{"compound": "rock-salt lanthanum monosulphide", "method": "PET-MAD, harmonic, on a structure that the potential relaxed and DFT didn't", "frequency of the q = 0 transverse optical mode [cm-1]": 236}
{"compound": "BaSrAuGa", "space_group": "Amm2, orthorhombic", "method": "r²SCAN", "occupation n_5p per Ba atom": 6.0, "barycentre of the filled part of the Ba 5p band referenced to the Fermi energy [eV]": -14.13, "occupation n_5d per Au atom": 9.7, "barycentre of the filled part of the Au 5d band referenced to the Fermi energy [eV]": -4.73, "occupation n_4s per Ga atom": 1.6, "barycentre of the filled part of the Ga 4s band referenced to the Fermi energy [eV]": -5.90}
{"compound": "BaPt₃Cu₂", "space_group": "P6/mmm, hexagonal", "method": "GGA-PBEsol", "formation energy per atom [eV per atom]": -0.48}
{"compound": "In₂(SO₄)₃·5H₂O", "space_group": "P1̄, triclinic", "method": "r2SCAN+rVV10", "energy above the convex hull [meV per atom]": 0.0, "cohesion energy [eV per atom]": 4.09, "density ρ [g cm⁻³]": 3.00}